Crystal	Space group	Case	Method	Remark	Result
C$_8$H$_{20}$Br$_2$CoO$_6$	P-1, #2	-	r2SCAN+rVV10	-	mean Bader charge (Co) 1.34 e; mean Bader charge (H) 0.17 e; mean Bader charge (C) 0.45 e; mean Bader charge (O) -1.16 e; mean Bader charge (Br) -0.68 e
KBiO$_2$	C2/c, #15	-	HSE	-	computed band gap 2.72 eV
Sr$_5$(BO$_3$)$_3$F	Pnma, #62	-	r²SCAN	-	electrons per atom (filled shells, B 2p) 1.0; band centre from the valence band top (filled shells, B 2p) -3.86 eV; electrons per atom (filled shells, O 2p) 5.1; band centre from the valence band top (filled shells, O 2p) -2.21 eV; electrons per atom (filled shells, F 2p) 5.8; band centre from the valence band top (filled shells, F 2p) -3.13 eV
Rb2CuMnBr6	I4/mmm	-	HSE	-	computed band gap 0.89 eV
Gd3MnAlS7	P63	-	HSE	-	electronic permittivity 6.36; refractive index 2.52; birefringence 0.019; reflectance below the gap 0.187; electronic polarisability 38.9 Å³ per formula unit
UO$_2$(SeO$_3$)	P2$_1$/m, #11	(101) slab	r2SCAN+D4	perhaps lowered by a distortion	surface energy 0.50 J/m2
Pb$_5$SSe$_2$Te$_2$	I4mm, #107	-	HISS	-	mean electron mass 0.44 m_e
Nb$_{0.5}$Ta$_{0.5}$ON	P2$_1$/c, #14	randomly substituted solid solution	r²SCAN	-	mixing energy 0.1 meV/atom; interaction parameter 0.001 eV per shared site; density 8.64 g/cm³; volume above Vegard's law 0.0 %
SrCo$_2$O$_4$	P2$_1$/m, #11	-	r2SCAN+U	-	elastic constant (C46) -0.4 GPa
ZrTiS$_6$	Pm, #6	at T = 600 K	r2SCAN+rVV10	-	lattice thermal conductivity (a) 3.0 W/(m K); lattice thermal conductivity (b) 5.4 W/(m K); lattice thermal conductivity (c) 0.78 W/(m K)
chalcopyrite AgGaSe2	I-42d	Ga on Ag's site	r2SCAN+rVV10 with HSE06 band edges	further charges may be stable	transition level above valence band (+2/+1) 0.96 eV; transition level below conduction band (+2/+1) 0.48 eV; transition level above valence band (+1/0) 0.99 eV; transition level below conduction band (+1/0) 0.44 eV
NaFeV$_2$O$_7$	C2, #5	-	r2SCAN+U shifted to the HSE06 gap	-	refractive index at 589 nm (at 16° from a) 2.14; refractive index at 589 nm (along b) 2.20; refractive index at 589 nm (at 29° from c) 2.26
TlVCl$_3$	P6$_3$/mmc, #194	-	r2SCAN+U+rVV10	-	distance to the next valence band of its spin 0.00 eV
Ag$_2$MgSiSe$_3$S	Cm, #8	point defect N$_\text{S}$	HSE	further charges may be stable	transition level above valence band (0/-1) 0.10 eV; transition level below conduction band (0/-1) 1.80 eV
TlNiBr3	Pnma	-	r2SCAN+U+rVV10	-	energy of formation -0.78 eV/atom
C2/m TiO(20-1) on F-43m InAs(110)	-	-	r2SCAN+rVV10 with HSE06 band edges	this method failed a lab check: a barrier's change between two metals on one substrate	electron barrier -0.14 eV; hole barrier 0.43 eV
C$_{12}$H$_{16}$Br$_4$CuN$_2$	P-1, #2	-	r2SCAN+rVV10 shifted to the HSE06 gap	-	computed onset above band gap 0.02 eV; onset of direct absorption at 10 per μm 2.92 eV; direct absorption at 589 nm 0.00 per μm; efficiency of an ideal solar cell 0.5 μm thick by direct absorption 11.6 %
MgAs$_4$O$_8$	P-1, #2	-	r2SCANh	-	computed band gap 2.43 eV
P63mc CdS(10-10) on I41/a SrWO4(101)	-	-	r2SCAN+rVV10	-	work of separation 0.660 J/m²; shortest distance across 2.28 Å; interface dipole 1.86 eV
(0001)-oriented CsTh$_3$N$_4$ surface	R-3m, #166	-	r2SCAN+rVV10	-	work function 2.26 eV
wurtzite AlN	P63mc	Hf on Al's site next to O on N's site	HSE	shallow levels aren't counted	highest stable charge 2 e; lowest stable charge -2 e
Cu$_2$ZnSnS$_4$	Pmn2$_1$, #31	point defect Al$_\text{Sn}$	HSE	-	transition level above valence band (0/-1) 0.07 eV; transition level below conduction band (0/-1) 1.15 eV
Mg$_{17}$PtAl$_{11}$	Cm, #8	-	r²SCAN	-	volume 19.3 Å³/atom
Ti$_3$NbC$_4$	Cmmm, #65	-	PBEsol+DMFT at 600 K with a fixed double counting, paramagnetic	-	paramagnet's gap by DMFT 0.0 eV; mass enhancement by DMFT 1.07; electronic heat capacity coefficient γ by DMFT, per formula unit 4.8 mJ/(mol K²); largest instantaneous local moment along one axis by DMFT 1.64 μB; paramagnet's largest lasting local moment along one axis by DMFT 0.06 μB